First-principles data

When Co5Ga (space group Cmmm, No. 65) is calculated with PBEsol, the lowest optical-branch frequency at the BZ center (negative for an imaginary mode) is 141.6 cm^-1.
When C40 vanadium disilicide (space group P6222, No. 180) ((11-20) plane strained biaxially by +2%, remaining dimensions unchanged) is calculated with PBEsol, the lowest optical-branch frequency at the BZ center (negative for an imaginary mode) is 155.9 cm^-1.
When KF2 (space group I4/mmm, No. 139) is calculated with PBEsol, the lowest optical-branch frequency at the BZ center (negative for an imaginary mode) is -104.0 cm^-1.
When β-HgS (space group F-43m) (+2% biaxial strain in the (001) plane) is calculated with LDA+SOC, the lowest optical-branch frequency at the BZ center (negative for an imaginary mode) is 166.2 cm^-1.
We ran PBEsol on magnesium carbodiimide (space group R-3m, No. 166) (under +0.75% shear between [11-20] and [1-100]) and found that its lowest optical-branch frequency at the BZ center (negative for an imaginary mode) is 253.4 cm^-1, its mean electronic dielectric constant ε_∞ is 3.420 and its orientationally averaged refractive index in the long-wavelength limit is 1.849.
When ScInAl2N4 (space group R-3m) (at 10 GPa) is calculated with PBEsol, the lowest optical-branch frequency at the BZ center (negative for an imaginary mode) is 126.1 cm^-1 and the κ_L perpendicular to c at room temperature is 20.91 W/(m·K).
We ran PBEsol on Hf2Zr2CN3 (space group P4/mmm) and found that its lowest optical-branch frequency at the BZ center (negative for an imaginary mode) is 151.0 cm^-1, its phonon-limited basal-plane resistivity at room temperature is 12.81 μΩ-cm, its phonon contribution to the c-axis resistivity at room temperature is 12.66 μΩ-cm, its λ is 0.547 and its electron MFP at room temperature is 7.315 nm.
We ran CHGNet 0.3.0 (machine-learned potential) on TaNbPt2Pd8 (space group C2/m, No. 12) (ε = +4.5% along [100], all other strain components zero) and found that its lowest optical-branch frequency at the BZ center (negative for an imaginary mode) is -40.44 cm^-1.
When Hg4Se3Te (space group Cm, No. 8) is calculated with PET-MAD-S 1.6 (machine-learned potential), the lowest optical-branch frequency at the BZ center (negative for an imaginary mode) is 10.23 cm^-1.
We ran PBEsol on AuAg2In (space group I4/mmm, No. 139) and found that its lowest optical-branch frequency at the BZ center (negative for an imaginary mode) is 77.05 cm^-1.
We ran PBEsol on Mg2PtZn3 (space group R-3m, No. 166) and found that its lowest optical-branch frequency at the BZ center (negative for an imaginary mode) is 74.08 cm^-1.
When MgTe (space group R-3m) (-0.5% biaxial strain in the (0001) plane) is calculated with LDA, the lowest optical-branch frequency at the BZ center (negative for an imaginary mode) is 64.85 cm^-1.
We ran r2SCAN on Cd3HgZn2Te6 (space group P3m1, No. 156) and found that its lowest optical-branch frequency at the BZ center (negative for an imaginary mode) is 17.09 cm^-1.
When WPd3 (space group I4/mmm, No. 139) (+2% [110] uniaxial strain) is calculated with r2SCAN, the lowest optical-branch frequency at the BZ center (negative for an imaginary mode) is 106.8 cm^-1.
We ran PBEsol on Mg2ScSn (space group P4/mmm, No. 123) ((001) plane strained biaxially by +2.4%, remaining dimensions unchanged) and found that its lowest optical-branch frequency at the BZ center (negative for an imaginary mode) is 135.8 cm^-1.
We ran SevenNet-0 (machine-learned potential) on NbCoNiCu (space group Pmmm, No. 47) (remark: doubtful: it relaxed to a cell whose proportions differ from the given one's by over 8%) and found that its lowest optical-branch frequency at the BZ center (negative for an imaginary mode) is 74.45 cm^-1.
When CrB-type ScSi (space group Cmcm) (at 2.5 GPa) is calculated with PET-OMat-S (machine-learned potential), the lowest optical-branch frequency at the BZ center (negative for an imaginary mode) is 187.5 cm^-1.
We ran LDA on K2Li2SeTe (space group P4mm, No. 99) (ε = +2.4% along [110], all other strain components zero) and found that its lowest optical-branch frequency at the BZ center (negative for an imaginary mode) is 80.32 cm^-1, its mean electronic dielectric constant ε_∞ is 4.448 and its orientationally averaged refractive index in the long-wavelength limit is 2.109.
When PtAu3 (space group Pm-3m, No. 221) (in the PtPd3 lattice) is calculated with PBEsol, the lowest optical-branch frequency at the BZ center (negative for an imaginary mode) is 132.2 cm^-1, the λ is 0.137 and the electron MFP at room temperature is 40.63 nm.
When Hf3TaP (space group Pm-3m, No. 221) is calculated with HSE06, the lowest optical-branch frequency at the BZ center (negative for an imaginary mode) is 17.64 cm^-1.
When β-Sn (space group I41/amd) is calculated with GFN1-xTB (tight binding), the lowest optical-branch frequency at the BZ center (negative for an imaginary mode) is -56.25 cm^-1.
When ZrNiGe half-Heusler is calculated with r2SCAN, the lowest optical-branch frequency at the BZ center (negative for an imaginary mode) is 214.6 cm^-1, the directionally averaged lattice thermal conductivity κ_L at room temperature is 19.67 W/(m·K) and the average κ_L at room temperature (isotopically pure) is 23.09 W/(m·K).
We ran SevenNet-0 (machine-learned potential) on KMgCuS2 (space group P2/c, No. 13) and found that its lowest optical-branch frequency at the BZ center (negative for an imaginary mode) is 21.50 cm^-1.
We ran PBEsol on V2CuSi (space group P4/mmm) and found that its lowest optical-branch frequency at the BZ center (negative for an imaginary mode) is 173.1 cm^-1.